| Crystal | Space group | Functional | Molar heat capacity at constant volume at 50 K [J/(mol K)] | Molar heat capacity at constant volume at 100 K [J/(mol K)] | Molar heat capacity at constant volume at 200 K [J/(mol K)] | Molar heat capacity at constant volume at 298 K [J/(mol K)] | Molar heat capacity at constant volume at 600 K [J/(mol K)] | Molar heat capacity at constant volume at 1000 K [J/(mol K)] |
|---|---|---|---|---|---|---|---|---|
| guyanaite (CrHO$_2$) | Pmn2$_1$, No. 31 | r2SCAN+U | 2.4 | 13.2 | 38.4 | 54.8 | 77.2 | 88.4 |